Hf3GeO8 (P-43m), Li interstitial by r2SCAN, against HSE06's band edges -> donor CTL below the CB minimum 0.76 eV, acceptor ionization energy 5.34 eV, deepest defect level measured from the nearest band edge 0.76 eV
Dy2AlGe2 (P4/mbm) by r²SCAN -> L* value 79, redness (a*) 1, b* -1, C* 1
Ti2ZnN (P63/mmc), +2% biaxial strain in the (0001) plane, other dimensions held by GGA-PBEsol (remark: without LO-TO splitting) -> ω_max(Γ) 599 cm^-1
WV2N (C2/m) by GGA-PBEsol -> lowest zone-centre optic mode frequency (negative when imaginary) 163.8 cm^-1, e-ph coupling constant 0.672, electron mean free path λ (300 K) 3.345 nm
Ca2RhBi2 (C2/m) by r2SCAN+rVV10 -> unscreened free-carrier plasma energy ħω_p 2.88 eV, smallest principal value of unscreened ħω_p 2.46 eV, lowest plasmon energy 12.63 eV, α_s (opaque sample) 54 %, luminous transmittance of a 10 nm thick film 38 %, spectral width of the hyperbolic regime 0.00 eV
RbTlSe (P3m1) by r2SCAN+rVV10 -> electric field gradient V_zz at Rb -0.79 ×10²¹ V/m², Rb-site field-gradient asymmetry parameter 0.00, magnitude of the Rb quadrupole coupling constant 2.55 MHz, position of the highest-frequency peak in the rubidium NQR spectrum 1.27 MHz, electric field gradient V_zz at Tl -9.48 ×10²¹ V/m², Tl-site field-gradient asymmetry parameter 0.00